Calculated properties

[r2SCAN] orthorhombic Y₅RuRh₂ [Pbam, No. 55]: orbital-resolved DOS at EF for Y 4d (eV⁻¹ per Y atom) = 0.61, orbital-resolved DOS at EF for Ru 4d (eV⁻¹ per Ru atom) = 0.16, orbital-resolved DOS at EF for Rh 4d (eV⁻¹ per Rh atom) = 0.23
[r2SCAN] tetragonal YIn₂Sn [I4̄m2, No. 119]: orbital-resolved DOS at EF for Y 4d (eV⁻¹ per Y atom) = 0.75, orbital-resolved DOS at EF for In 5s (eV⁻¹ per In atom) = 0.056, orbital-resolved DOS at EF for In 5p (eV⁻¹ per In atom) = 0.21, orbital-resolved DOS at EF for Sn 5s (eV⁻¹ per Sn atom) = 0.046, orbital-resolved DOS at EF for Sn 5p (eV⁻¹ per Sn atom) = 0.33
[r2SCAN] cubic TiRh₂Zn [Fm3̄m, No. 225]: orbital-resolved DOS at EF for Ti 3d (eV⁻¹ per Ti atom) = 0.18, orbital-resolved DOS at EF for Rh 4d (eV⁻¹ per Rh atom) = 0.091, orbital-resolved DOS at EF for Zn 3d (eV⁻¹ per Zn atom) = 0.003
[r2SCAN] monoclinic Y₃RhCu₃ [C2/m, No. 12]: orbital-resolved DOS at EF for Y 4d (eV⁻¹ per Y atom) = 0.82, orbital-resolved DOS at EF for Rh 4d (eV⁻¹ per Rh atom) = 0.38, orbital-resolved DOS at EF for Cu 3d (eV⁻¹ per Cu atom) = 0.086
[r2SCAN] rhombohedral Y₃Co₇Zn₂ [R3̄m, No. 166]: orbital-resolved DOS at EF for Y 4d (eV⁻¹ per Y atom) = 0.31, orbital-resolved DOS at EF for Co 3d (eV⁻¹ per Co atom) = 0.55, orbital-resolved DOS at EF for Zn 3d (eV⁻¹ per Zn atom) = 0.009
[r2SCAN+rVV10] trigonal BiTiS₂ [P3m1, No. 156]: orbital-resolved DOS at EF for Bi 6s (eV⁻¹ per Bi atom) = 0.028, orbital-resolved DOS at EF for Bi 6p (eV⁻¹ per Bi atom) = 0.65, orbital-resolved DOS at EF for Ti 3d (eV⁻¹ per Ti atom) = 1.46, orbital-resolved DOS at EF for S 3p (eV⁻¹ per S atom) = 0.13
[r2SCAN] Zr4GaC2 [Cmcm]: orbital-resolved DOS at EF for Zr 4d (eV⁻¹ per Zr atom) = 0.65, orbital-resolved DOS at EF for Ga 4s (eV⁻¹ per Ga atom) = 0.011, orbital-resolved DOS at EF for Ga 4p (eV⁻¹ per Ga atom) = 0.20, orbital-resolved DOS at EF for C 2p (eV⁻¹ per C atom) = 0.12
[r2SCAN] monoclinic YMgCo [C2/m, No. 12]: orbital-resolved DOS at EF for Y 4d (eV⁻¹ per Y atom) = 0.78, orbital-resolved DOS at EF for Co 3d (eV⁻¹ per Co atom) = 0.45
[r2SCAN] orthorhombic La₅In₂Ge₂ [Cmce, No. 64]: orbital-resolved DOS at EF for La 5d (eV⁻¹ per La atom) = 0.97, orbital-resolved DOS at EF for La 4f (eV⁻¹ per La atom) = 0.095, orbital-resolved DOS at EF for In 5s (eV⁻¹ per In atom) = 0.038, orbital-resolved DOS at EF for In 5p (eV⁻¹ per In atom) = 0.75, orbital-resolved DOS at EF for Ge 4s (eV⁻¹ per Ge atom) = 0.018, orbital-resolved DOS at EF for Ge 4p (eV⁻¹ per Ge atom) = 0.27
[r2SCAN] orthorhombic Mg₂MnB₆ [Pbam, No. 55]: orbital-resolved DOS at EF for Mn 3d (eV⁻¹ per Mn atom) = 0.29, orbital-resolved DOS at EF for B 2p (eV⁻¹ per B atom) = 0.086
[r2SCAN] tetragonal Ca₂PdPt₄Sn₃ [P4̄m2, No. 115]: orbital-resolved DOS at EF for Ca 3d (eV⁻¹ per Ca atom) = 0.21, orbital-resolved DOS at EF for Pd 4d (eV⁻¹ per Pd atom) = 0.27, orbital-resolved DOS at EF for Pt 5d (eV⁻¹ per Pt atom) = 0.21, orbital-resolved DOS at EF for Sn 5s (eV⁻¹ per Sn atom) = 0.055, orbital-resolved DOS at EF for Sn 5p (eV⁻¹ per Sn atom) = 0.44
[r2SCAN] monoclinic Sr₃Al₂Ge₄ [C2/m, No. 12]: orbital-resolved DOS at EF for Sr 4d (eV⁻¹ per Sr atom) = 0.022, orbital-resolved DOS at EF for Al 3p (eV⁻¹ per Al atom) = 0.004, orbital-resolved DOS at EF for Ge 4s (eV⁻¹ per Ge atom) = 0.001, orbital-resolved DOS at EF for Ge 4p (eV⁻¹ per Ge atom) = 0.017